Calculated properties

DFT (r2SCAN) predicts that CsCa(CO3)F (P-62m) has a theoretical E_gap of 5.20 eV.

r2SCAN+rVV10 gives KTcBr6Cl (P1) a m_e* at 22° from c of 8.1 m0, an electron effective mass at 15° from the normal to the ac plane of 15 m0 and a conduction-band effective mass at 17° from [11−1] of 31 m0.

DFT (r2SCAN) gives Hf2NbCo (P4/mmm) an unscreened Drude plasma frequency ħω_p of 4.67 eV, a smallest principal value of unscreened ħω_p of 3.23 eV, an energy of the lowest-lying plasmon of 18.67 eV, a −ε_1/ε_2 at 633 nm of 0.16, a solar absorptance α_s (opaque) of 39 % and a T_vis of a 10 nm film of 23 %.

GLLB-SC gives BiTlF6 (Fm-3m) (+2.4% uniaxial strain along [001]) a theoretical lowest direct bandgap of 4.331 eV.

r2SCAN+U predicts that ZnSc2VO6 (P1) has a Curie transition temperature of 8.7 K, a mean-field transition temperature T_MF of 11 K, a θ_CW of 11 K, a magnon bandwidth W of 8.8 meV, a spin-wave stiffness constant D of 27 meV Å² and an A_ex of 0.10 pJ/m.

DFT (r2SCAN) gives K4Ni(N3)6·2H2O (P-1) a hole mass 9° off the a-axis of 9.6 m0 and an effective mass of holes at 13° to the ac-plane normal of 21 m0.

hybrid DFT (HSE06) predicts that the vacancy-nitrogen pair (Va_C–N_C) in 3C-SiC (F-43m) has a binding energy (p-type limit, E_F = E_v, positive = bound) of -0.89 eV, a binding energy (E_F = E_v + E_g/2, positive = bound) of -0.89 eV, a binding energy (n-type limit, E_F = E_c, positive = bound) of 0.54 eV and a binding energy (neutral pair from neutral constituents, positive = bound) of 0.47 eV.

r2SCAN+U predicts that Mg14CoAlO16 (Pmmm) has a C11 of 310 GPa, a C12 of 101 GPa, a C13 of 97.8 GPa, a C22 of 307 GPa, a C23 of 96.9 GPa and a C33 of 312 GPa.

DFT (r2SCAN) predicts that Sc2Ga5Al (Pbam) has a shear modulus μ of 51.0 GPa, an elastic modulus of 127 GPa, a Poisson's coefficient ν of 0.25, a crystallographic density D_x of 5.73 g/cm^3, a bulk modulus B of 84.5 GPa and an elastic anisotropy (universal index) of 0.05.

DFT (r2SCAN) predicts that Ca2MgV2O8·2H2O (P-1) has a nearest-neighbour O–H distance of 0.99 angstrom, a nearest-neighbour V–O distance of 1.68 angstrom, a nearest-neighbour Mg–O distance of 2.03 angstrom and a nearest-neighbour Ca–O distance of 2.36 angstrom.

DFT (r2SCAN) gives LaThFe4Ge3Si (Amm2) (remark: the magnetic order is undecided) a net magnetic moment μ of 0.00 μB/atom.

DFT (r2SCAN) predicts that Np3PN6 (Cmc21) has a saturation magnetic polarisation J_s of 0.70 T.